{"compound": "Sr4Se3S", "space_group": "Pm-3m", "method": "WC", "mixing energy relative to SrS and SrSe in the Fm-3m structure [meV per atom]": 10.71}